x-Ca2SiO4 [P21/c], N on O's site; the study of a defect (r2SCAN, against HSE06's band edges); defect's formation energy in mid-gap, under the growth that favours it: 1.94 eV